LaMn2 (Fd-3m)
functional: vdW-DF
remark: not the ground state
unit cell volume: 496.3 Å³
number of atoms in the cell: 24

Ga$_2$O$_4$Pb (#40)
functional: r2SCAN+rVV10
unit cell volume (28 atoms): 416.4 Å³

K$_3$MoO$_4$ (#14)
functional: r2SCAN+U
unit cell volume (32 atoms): 591.0 Å³

CaLa (#164)
functional: r2SCAN-L
unit cell volume (4 atoms): 159.8 Å³
volume per atom: 39.96 Å³

B4 MgSe
functional: PET-OMat-S (machine-learned potential)
unit cell volume (Z = 2): 107.8 Å³

MoIr5Al4 (P4/mmm)
functional: PBEsol
unit cell volume (10 atoms): 135.9 Å³

GeHfMn (#189)
functional: r2SCAN
unit cell volume (Z = 3): 149.1 Å³

AlCNb$_3$ (#221)
functional: PBEsol
unit cell volume (Z = 1): 77.31 Å³

As$_4$Co$_3$Dy$_3$ (#220)
functional: PBE
unit cell volume (40 atoms): 735.6 Å³

HfO$_4$Sn (#115)
functional: LDA
unit cell volume: 65.19 Å³
number of formula units Z: 1

BiMgN$_4$SbZn (#7)
functional: HSE06
unit cell volume: 236.2 Å³
number of atoms in the cell: 16

GaO$_4$Sb (#13)
functional: r2SCAN
unit cell volume (12 atoms): 126.7 Å³
volume per atom: 10.56 Å³

HfRu6P4 (P-6m2)
functional: r2SCAN
unit cell volume (Z = 1): 149.6 Å³
volume per atom: 13.60 Å³

AsBe$_2$Ge$_2$P$_3$ (#5)
functional: r2SCAN
unit cell volume (16 atoms): 288.8 Å³
volume per atom: 18.05 Å³

Ag$_2$BeF$_6$ (#13)
functional: r2SCAN
unit cell volume (Z = 2): 222.3 Å³
volume per atom: 12.35 Å³

TaZr (#65)
functional: PET-OMat-S (machine-learned potential)
unit cell volume (Z = 2): 80.91 Å³